MgZnS2 (space group Pmc21, #26), (010) facet, t_film = 20.3 Å by DFT (r2SCAN) => calculated band gap 3.2 eV
NiGe(101) on top of TlInSe2(100) by r2SCAN+rVV10 with HSE06 band edges (remark: this method failed a lab check: a barrier's change between two metals on one substrate) => barrier height ΦBn -0.0406 eV, barrier height ΦBp 0.989 eV
Sc2RhGe (space group P21/m) by DFT (r2SCAN) => partial DOS of Sc 3d states at EF per eV and Sc atom 0.41, partial DOS of Rh 4d states at EF per eV and Rh atom 0.21, partial DOS of Ge 4s states at EF per eV and Ge atom 0.017, partial DOS of Ge 4p states at EF per eV and Ge atom 0.29
Mo2Ru3 (space group P3m1, #156), pressurized to 4 GPa by DFT (LDA) => near-Fermi-level density of states (DOS, window half-width ≈ 0.2 eV) 0.913 states/eV per atom
Y12Ge5S28 (space group P1, #1) by hybrid DFT (HSE06) => calculated band gap 1.9 eV [experiment: Y6Ge2.5S14 (alloy, hexagonal, P63): band gap 1.71 eV]
MgZn5Se6 (space group P3m1) by MACE-MPA-0 (machine-learned potential) => lowest q = 0 optical phonon frequency ν_opt (minus sign if imaginary) 29.18 cm⁻¹
BaSiTe3 (space group P-1, #2) by r2SCAN+rVV10 => E_f -0.9 eV per atom
LaNi2Ga2 (space group P4/nmm, #129) by DFT (r2SCAN) => N(EF) 0.69 per eV per atom
In7GaP8 (space group F-43m, #216) by DFT (r2SCAN) => hole Fröhlich coupling constant 0.30, electron Fröhlich coupling constant 0.13
La4Rh7Sb6 (space group Im-3m) by DFT (r2SCAN) => per-atom electron population of the occupied Sb(5s) states 1.5, barycentre of the filled part of the Sb 5s band referenced to the Fermi energy -10.11 eV, per-atom electron population of the occupied Sb(5p) states 3.3, barycentre of the filled part of the Sb 5p band referenced to the Fermi energy -3.69 eV
BaLaSbSe (space group R3m), (11-20) surface by DFT (r2SCAN) => surface energy 0.7 J/m²
CuMgSi2O6 (space group C2/c) by DFT (r2SCAN) (remark: elastically unstable) => stiffness matrix element C46 30.1 GPa